Cu4Si2SeS5 in No. 8 by N12 (remark: doubtful: it includes the strain energy of another functional's geometry) => formation energy per atom -0.40 eV atom⁻¹
h-holmium manganite by r²SCAN+U => average electron effective mass 1.00 m0
BiSbO3 in Pna21 by GGA-PBEsol => V/N 17.1 A^3/atom
KMg6(P3O10)(P2O7)2 in P21/m by r²SCAN => electron effective mass for density of states calculations 0.49 m0, Nc at 300 K 8.6e+18 cm^-3, CB1–CB2 separation 0.05 eV, effective mass of holes 8.2 m0, density of states effective mass of holes 5.6 m0, Nv at 300 K 3.4e+20 cm^-3